Computed values

Within HSE, tetragonal Na$_2$BaO$_2$ in I$\bar{4}$2d, No. 122 is found to have a volume of the unit cell of 366.0 Å³ and a number of atoms in the cell of 20.
Within r2SCAN+rVV10, orthorhombic Sc$_3$HgS in Pnma, No. 62 is found to have a volume of the unit cell of 411.6 Å³ and a number of formula units Z of 4.
tetragonal ZrCoGe$_2$ in P4/nmm, No. 129 was studied in r²SCAN, where its volume of the unit cell equals 128.0 Å³ and its number of formula units Z equals 2.
Within r²SCAN, orthorhombic Be$_3$ZnTe$_2$S$_2$ in Cmm2, No. 35 is found to have a volume of the unit cell (Z = 2) of 314.1 Å³.
hexagonal BaAlSn in P$\bar{6}$m2, No. 187 was studied in LDA, where its volume of the unit cell equals 91.45 Å³ and its number of formula units Z equals 1.
cubic PbGe in F$\bar{4}$3m, No. 216 was studied in GGA-PBEsol, where its volume of the unit cell equals 252.5 Å³ and its number of atoms in the cell equals 8.
YIrH6 in P3221 was studied in r²SCAN, where its volume of the unit cell (24 atoms) equals 202.6 Å³.
triclinic Na$_2$Ba$_5$Sr$_{10}$Si$_{32}$ in P1, No. 1 was studied in r²SCAN, where its volume of the unit cell (Z = 1) equals 1310 Å³.
trigonal Na$_2$OsC$_2$ in P$\bar{3}$m1, No. 164 was studied in GGA-PBE, where its volume of the unit cell equals 96.35 Å³, its number of formula units Z equals 1 and its volume per atom equals 19.27 Å³.
Within r²SCAN, monoclinic Fr$_2$Cu$_2$F$_7$ in C2/m, No. 12 is found to have a volume of the unit cell (Z = 2) of 397.1 Å³ and a volume per atom of 18.05 Å³.
skippenite (Bi2Se2Te) in R-3m was studied in rVV10, where its volume of the unit cell (hexagonal axes, 15 atoms) equals 478.3 Å³ and its volume per atom equals 31.89 Å³.
Within GGA-PBEsol, wurtzite CdSe in P63mc is found to have a volume of the unit cell of 112.7 Å³ and a number of atoms in the cell of 4.
Within HSE, tetragonal TiVIn in I4mm, No. 107 is found to have a volume of the unit cell (6 atoms) of 106.4 Å³.
Within GGA-PBEsol, tetragonal Hg$_3$BN$_3$ in P4/mmm, No. 123 is found to have a volume of the unit cell (7 atoms) of 98.92 Å³.
rhombohedral In$_3$Al$_2$PSb$_4$ in R3m, No. 160 was studied in HSE, where its volume of the unit cell (hexagonal axes) equals 921.6 Å³ and its number of atoms in the cell equals 30.
Within r²SCAN, tetragonal TiMnPt in P4/nmm, No. 129 is found to have a volume of the unit cell (12 atoms) of 183.7 Å³.